r2SCAN+U predicts that BaMo2F8 in Immm has a mean field temperature of 104 K, a Curie Weiss temperature of -75 K, a magnon bandwidth of 21 meV and a fastest magnon speed of 9.6 km/s.
r2SCAN meta-GGA gives RbFe$_2$Se$_3$ in #63 a mean field temperature of 1770 K, a Curie Weiss temperature of -1260 K, a magnon bandwidth of 276 meV and a fastest magnon speed of 86 km/s.
r2SCAN meta-GGA gives NaLiFe$_2$P$_2$ in #99 a mean field temperature of 455 K, a Curie Weiss temperature of -1300 K, a magnon bandwidth of 378 meV and a fastest magnon speed of 130 km/s.
r2SCAN+U predicts that BiMnNbO$_5$ in #2 has a mean field temperature of 17 K, a Curie Weiss temperature of -12 K, a magnon bandwidth of 2.4 meV, a fastest magnon speed of 1.0 km/s and a slowest magnon speed of 0.11 km/s.
r2SCAN meta-GGA predicts that Hf$_4$MnRu$_3$ in #123 has a mean field temperature of 101 K, a Curie Weiss temperature of 101 K and a magnon bandwidth of 294 meV.
r2SCAN meta-GGA predicts that LaHfGa in P4/nmm has a mean field temperature of 209 K, a magnon bandwidth of 333 meV and a fastest magnon speed of 20 km/s.
r2SCAN meta-GGA predicts that Pt$_2$IrO$_6$ in #12 has a mean field temperature of 249 K, a Curie Weiss temperature of -196 K, a magnon bandwidth of 237 meV, a fastest magnon speed of 110 km/s and a slowest magnon speed of 0.34 km/s.
r2SCAN+U predicts that Li₅WBr₈ in Cmmm has a mean field temperature of 2.9 K and a Curie Weiss temperature of -3.1 K.
r2SCAN+U predicts that Sr$_2$Ni(BO$_3$)$_2$ in #12 has a mean field temperature of 30 K, a Curie Weiss temperature of -28 K, a magnon bandwidth of 8.1 meV and a fastest magnon speed of 5.7 km/s.